Calculated properties

Calculations on orthorhombic BaN6 (Fddd, no. 70) with DFT (LDA) yield a unit-cell volume of 885.0 Å³ and a number of formula units Z of 8.
With r²SCAN+rVV10, we obtain for RhPd (P4/mmm) a unit-cell volume of 28.42 Å³ and a number of formula units Z of 1.
Calculations on rhombohedral IrMg3O6 (R-3, no. 148) with DFT-r2SCAN yield a unit-cell volume (hexagonal axes) of 649.2 Å³ and a number of formula units Z of 6.
With DFT (LDA), we obtain for monoclinic HfN2Ti (C2/m, no. 12) a unit-cell volume of 163.5 Å³ and a number of atoms in the cell of 16.
With PET-OMAD-S (machine-learned potential), we obtain for trigonal C4Si3Sn (P3m1, no. 156) a unit-cell volume of 93.40 Å³ and a number of formula units Z of 1.
Calculations on orthorhombic LiPt (Pmmn, no. 59) with DFT (LDA) yield a unit-cell volume (Z = 2) of 54.43 Å³ and a volume per atom of 13.61 Å³.
With MS-PBEl, we obtain for rhombohedral AlLiO2 (R3m, no. 160) a unit-cell volume (hexagonal axes) of 124.5 Å³ and a number of atoms in the cell of 12.
Calculations on orthorhombic Mo3Ta5 (Cmmm, no. 65) with AM05 yield a unit-cell volume of 265.8 Å³ and a number of formula units Z of 2.
With DFT (LDA), we obtain for orthorhombic O3SeZn (Pnma, no. 62) a unit-cell volume of 213.9 Å³ and a number of formula units Z of 4.
Calculations on monoclinic Ca5O4Se (C2/m, no. 12) with DFT-r2SCAN yield a unit-cell volume of 337.6 Å³ and a number of atoms in the cell of 20.
Calculations on tetragonal N2SrV (P4/nmm, no. 129) with DFT-r2SCAN yield a unit-cell volume of 110.8 Å³ and a number of formula units Z of 2.
Calculations on orthorhombic Ge2PbSn (Pmc21, no. 26) with OFR2 yield a unit-cell volume (8 atoms) of 237.2 Å³ and a volume per atom of 29.66 Å³.
Calculations on FrCsIn2S4 (C2) with DFT-r2SCAN yield a unit-cell volume of 573.7 Å³ and a number of atoms in the cell of 16.
With DFT (LDA), we obtain for cubic AuPdTi6 (Pm-3, no. 200) a unit-cell volume (Z = 1) of 122.5 Å³.
Calculations on triclinic Br2Cl6HfZr (P1, no. 1) with PBE+D3(BJ) yield a unit-cell volume of 287.7 Å³ and a number of formula units Z of 1.
With PET-OMat-S (machine-learned potential), we obtain for orthorhombic CHf4N2 (Cmme, no. 67) a unit-cell volume (Z = 4) of 380.3 Å³.
Calculations on monoclinic Ga2GeO7Si (Cm, no. 8) with SevenNet-l3i5 (machine-learned potential) yield a unit-cell volume of 251.5 Å³ and a number of formula units Z of 2.
With DFT-r2SCAN, we obtain for Hg2Zn2STe3 (Cm) a unit-cell volume of 471.8 Å³, a number of atoms in the cell of 16 and a volume per atom of 29.49 Å³.
Calculations on orthorhombic PdS2 (Pbca) with r²SCAN+rVV10 yield a unit-cell volume (Z = 4) of 229.0 Å³.
With DFT-PBEsol, we obtain for rhombohedral Ge2NiPtTi2 (R3m, no. 160) a unit-cell volume (hexagonal axes, 18 atoms) of 287.0 Å³.
With DFT-r2SCAN, we obtain for orthorhombic As3Hf4Mg4Sb (Amm2, no. 38) a unit-cell volume of 499.5 Å³ and a number of formula units Z of 2.
Calculations on orthorhombic Ag3Au4 (Immm, no. 71) with DFT-r2SCAN yield a unit-cell volume of 243.9 Å³ and a number of atoms in the cell of 14.
Calculations on Pb4Te3Se (Pmmm) with SevenNet-0 (machine-learned potential) yield a unit-cell volume of 272.9 Å³, a number of formula units Z of 1 and a volume per atom of 34.11 Å³.
Calculations on trigonal Al2InPSb2 (P3m1, no. 156) with DFT-r2SCAN yield a unit-cell volume of 168.5 Å³ and a number of formula units Z of 1.